Calculated properties

GaAl3O6 (P-1); r2SCAN; elongation of the equilibrium shape: 1.4; flatness of the equilibrium shape: 1.33; share of the equilibrium shape on its main form of face: 42 %; mean surface energy of the equilibrium shape: 1.11 J/m²; formation energy of a 5 nm particle: -2.894 eV per atom; sphericity of the equilibrium shape: 0.82
FeIrO₄ (I4₁md, no. 109); r2SCAN+rVV10; elongation of the equilibrium shape: 1.11; flatness of the equilibrium shape: 1; share of the equilibrium shape on its main form of face: 33 %; mean surface energy of the equilibrium shape: 1.64 J/m²; formation energy of a 5 nm particle: -1.089 eV per atom; sphericity of the equilibrium shape: 0.948